Computed values

Q: What does EAM (force field) give for θ-Al<sub>2</sub>Cu (I4/mcm, #140)?
A: The cell volume V is 176.6 Å³ and the number of atoms in the cell is 12.

Task: estimate the CHGNet 0.3.0 (machine-learned potential) result for La<sub>2</sub>FeAlO<sub>6</sub> (P4/mmm, #123).
Answer: volume of the unit cell 116.6 Å³, number of atoms in the cell 10 and volume per atom 11.66 Å³

Q: What does PBE+U give for RuCrO4 (Pc)?
A: The unit cell volume (Z = 2) is 126.7 Å³.

Q: What does MACE-MPA-0 (machine-learned potential) give for Pr<sub>2</sub>Fe<sub>2</sub>O<sub>3</sub>Se<sub>2</sub> (I4/mmm, #139) (remark: doubtful: it relaxed to a cell whose proportions differ from the given one's by over 8%)?
A: The volume of the unit cell (Z = 2) is 326.5 Å³.

Q: What does PET-MAD-S 1.6 (machine-learned potential) give for VRhZn (P4/nmm)?
A: The unit-cell volume is 80.93 Å³ and the number of formula units Z is 2.

Task: estimate the PBEsol result for Sn<sub>2</sub>Ge<sub>3</sub>Si<sub>7</sub> (Cm, #8).
Answer: unit cell volume (24 atoms) 542.9 Å³

Task: estimate the BLYP result for argentic oxide (P4<sub>2</sub>/mmc, #131).
Answer: cell volume (4 atoms) 63.15 Å³ and volume per atom 15.79 Å³

Task: estimate the r2SCAN result for MnSb<sub>3</sub> (Im-3, #204).
Answer: volume of the conventional unit cell (Z = 8) 891.2 Å³

Task: estimate the LDA result for orthorhombic CaHfO3 (Pnma).
Answer: unit cell volume (20 atoms) 243.2 Å³ and volume per atom 12.16 Å³

Task: estimate the PBE+D3(BJ) result for Sb<sub>4</sub>As<sub>3</sub>Br<sub>3</sub> (C2/m, #12).
Answer: volume of the unit cell 554.0 Å³, number of atoms in the cell 20 and volume per atom 27.70 Å³

Task: estimate the r2SCAN result for Pt4Hg2Si (P4/mmm).
Answer: volume of the unit cell 117.2 Å³ and number of atoms in the cell 7

Q: What does r2SCAN+rVV10 give for RhPt<sub>2</sub> (P-3m1, #164)?
A: The conventional cell volume (Z = 1) is 44.19 Å³ and the volume per atom is 14.73 Å³.

Q: What does MS2 give for alpha-zirconium monosilicide (Pnma, #62)?
A: The unit cell volume is 140.2 Å³ and the number of formula units Z is 4.

Q: What does HSE06 give for Li<sub>2</sub>CuN (P-3m1, #164)?
A: The unit cell volume is 42.72 Å³ and the number of formula units Z is 1.

Task: estimate the PBEsol result for K<sub>2</sub>GeI<sub>4</sub> (Fmmm, #69) (remark: doubtful: it relaxed to a cell whose proportions differ from the given one's by over 8%).
Answer: cell volume 1171 Å³ and number of formula units Z 4

Q: What does PBEsol give for CoNi<sub>2</sub>Al<sub>3</sub> (P4/mmm, #123)?
A: The unit-cell volume (6 atoms) is 69.50 Å³ and the volume per atom is 11.58 Å³.